According to TPSSh, NbCaNO₂ [P4mm] has a theoretical lowest direct band-gap energy E_dir of 2.967 eV.